First-principles data

rhombohedral MgGa<sub>2</sub>N<sub>2</sub> in R-3m, temperature: 300, mass of: Mg, mass: 4.0 by Boltzmann equation in the hybrid HSE06, with Mg's mass set to 4 -> direction-averaged lattice thermal conductivity κ<sub>lat</sub> at room temperature from the HSE06 phonon BTE with one element's atomic mass altered 34.84 W m⁻¹ K⁻¹, phonon thermal conductivity κ<sub>ph</sub> in the best heat-conducting direction at room temperature from HSE06 Boltzmann transport, with the mass of one atomic species altered 35.87 W m⁻¹ K⁻¹, lowest directional κ<sub>L</sub> at room temperature from the HSE06 phonon Boltzmann transport equation with one element's mass modified 34.32 W m⁻¹ K⁻¹, HSE06 BTE anisotropy factor of κ<sub>lat</sub> (max/min over directions) at room temperature with the mass of one atomic species changed 1.05, average isotopically pure lattice thermal conductivity at room temperature (BTE, HSE06, atomic mass of one element changed) 36.55 W m⁻¹ K⁻¹, HSE06-BTE average phonon linewidth normalized by frequency at room temperature with mass substitution on one element 1.29 %
calcium-ferrite-type CaCo<sub>2</sub>O<sub>4</sub>, temperature: 300, grain: 20, mass of: Co, mass: 27.0 by Boltzmann equation in the hybrid HSE06, with Co's mass set to 27 -> direction-averaged lattice thermal conductivity κ<sub>lat</sub> at room temperature from the HSE06 phonon BTE with one element's atomic mass altered 32.11 W m⁻¹ K⁻¹, phonon thermal conductivity κ<sub>ph</sub> in the best heat-conducting direction at room temperature from HSE06 Boltzmann transport, with the mass of one atomic species altered 57.15 W m⁻¹ K⁻¹, lowest directional κ<sub>L</sub> at room temperature from the HSE06 phonon Boltzmann transport equation with one element's mass modified 19.56 W m⁻¹ K⁻¹, HSE06 BTE anisotropy factor of κ<sub>lat</sub> (max/min over directions) at room temperature with the mass of one atomic species changed 2.92, average isotopically pure lattice thermal conductivity at room temperature (BTE, HSE06, atomic mass of one element changed) 32.96 W m⁻¹ K⁻¹, HSE06-BTE average phonon linewidth normalized by frequency at room temperature with mass substitution on one element 0.50 %